Computed values

Within r2SCAN+rVV10, Sb3S4Cl in P21/m, #11 is found to have a volumetric mass density of 4.31 g/cc, an energy above the convex hull of competing phases of 10 meV atom⁻¹ and a cohesive energy (E_coh) of 3.20 eV/atom.
Y3GaO6 in Cmc21, #36 was studied in TASK, where its computed direct–fundamental bandgap difference (TASK) equals 0.12 eV.
Within HSE06, Ba4Hf3S10 in I4/mmm is found to have a computed minimum vertical gap between the valence and conduction bands of 1.83 eV.
Hf2CN in R3m, #160 was studied in GGA-PBEsol, where its ΔEf equals -1.0 eV/atom.